Ba3Sr3Ca8 (space group C2/m) was studied in r2SCAN, where its mean Bader basin volume (Ba) equals 50.3 Å³, its mean Bader basin volume (Sr) equals 48.1 Å³ and its mean Bader basin volume (Ca) equals 50.6 Å³.
TiTaB2 (space group Amm2) was studied in r2SCAN, where its mean Bader basin volume (Ti) equals 9.1 Å³, its mean Bader basin volume (Ta) equals 14.0 Å³ and its mean Bader basin volume (B) equals 10.2 Å³.
rhombohedral Ac2NiCoO6 (space group R-3, No. 148) was studied in r2SCAN+U, where its mean Bader basin volume (Ni) equals 7.7 Å³, its mean Bader basin volume (Co) equals 6.7 Å³, its mean Bader basin volume (Ac) equals 19.3 Å³ and its mean Bader basin volume (O) equals 11.1 Å³.
Within r2SCAN+U+rVV10, monoclinic YCrBr6 (space group C2, No. 5) is found to have a mean Bader basin volume (Y) of 14.6 Å³, a mean Bader basin volume (Cr) of 10.2 Å³ and a mean Bader basin volume (Br) of 36.2 Å³.
tetragonal La2CoO4 (space group I4/mmm, No. 139) was studied in r2SCAN+U, where its mean Bader basin volume (La) equals 18.2 Å³, its mean Bader basin volume (Co) equals 8.2 Å³ and its mean Bader basin volume (O) equals 12.8 Å³.
monoclinic Sr3Fe2Cu2As4 (space group P2/c, No. 13) was studied in r2SCAN, where its mean Bader basin volume (Sr) equals 18.8 Å³, its mean Bader basin volume (Fe) equals 15.0 Å³, its mean Bader basin volume (Cu) equals 17.7 Å³ and its mean Bader basin volume (As) equals 29.7 Å³.
Within r2SCAN, cubic VCoAs (space group F-43m, No. 216) is found to have a mean Bader basin volume (V) of 10.3 Å³, a mean Bader basin volume (Co) of 12.5 Å³ and a mean Bader basin volume (As) of 18.9 Å³.
monoclinic Ba12RhPd5 (space group C2/m, No. 12) was studied in r2SCAN+rVV10, where its mean Bader basin volume (Ba) equals 45.2 Å³, its mean Bader basin volume (Rh) equals 41.2 Å³ and its mean Bader basin volume (Pd) equals 42.7 Å³.